DFT results

C11H11NO2 in P21, No. 4 / r2SCAN+rVV10 / compression modulus 13 GPa
Nb11MoSb4 in P-4m2, No. 115 / r2SCAN / compression modulus 186 GPa
Sr2Ni3CuSb4 in P-4m2, No. 115 / r2SCAN / compression modulus 80 GPa
PbVO4 in Pnnm, No. 58 / r2SCAN+U / compression modulus 65 GPa